DFT results

At the Boltzmann equation in r2SCAN+rVV10 level, Au2TeS [Cm] (remark: without scattering by electrons) shows a ratio of maximum to minimum directional lattice thermal conductivity at 300 K from the Boltzmann transport equation with the r2SCAN functional of 5.99, a r2SCAN BTE phonon thermal conductivity κph in the direction of poorest heat conduction at 300 K of 1.55 W m-1 K-1 and an average κL at 300 K (BTE, r2SCAN) of 5.27 W m-1 K-1.